{"compound": "Ac2O3 (actinium(III) oxide)", "space_group": "P-3m1, no. 164", "system": "at 12 GPa", "method": "PBEsol", "frequency of the lowest Γ-point optical mode (negative values denote imaginary frequencies) [cm^-1]": 92.91}
{"compound": "Cu12ZnAl3", "space_group": "P4/mmm", "method": "r2SCAN", "electric field gradient Vzz at Zn [×10²¹ V/m²]": 0.48, "Zn-site field-gradient asymmetry parameter": 0.00, "magnitude of e²qQ/h at the Zn site [MHz]": 1.40, "highest pure quadrupole resonance frequency of zinc [MHz]": 0.420}
{"compound": "LiMn2Al8", "space_group": "Cm", "method": "r2SCAN", "bulk modulus [GPa]": 85}
{"compound": "FeRhMnHf", "space_group": "P4_222, no. 93", "method": "SevenNet-l3i5 (machine-learned potential)", "bulk modulus [GPa]": 167}
{"compound": "K4ZnBi2", "space_group": "R-3m", "method": "HSE06", "theoretical E_gap [eV]": 1.0}
{"compound": "ordered MoSe1.5S0.5", "space_group": "P3m1, no. 156", "system": "hydrogen interstitial (H_{i})", "method": "r2SCAN+rVV10 with HSE06 band edges", "remark": "further charges may be stable", "ε(+/−) − Ev [eV]": 1.05, "Ec − ε(+/−) [eV]": 0.16}
{"compound": "Sn4GaNi3La2", "space_group": "P-4m2, no. 115", "method": "r2SCAN", "theoretical electronic band gap Eg with SOC included [eV]": 0.00}
{"compound": "AgAlSe2 (silver aluminum diselenide)", "space_group": "P-4m2, no. 115", "system": "-1.5% biaxial strain in the (001) plane", "method": "PBEsol", "optical transition energy (median) [eV]": 4.880, "E_strain [meV atom⁻¹]": 2.197, "average in-plane stress (tensile positive) [GPa]": -0.921}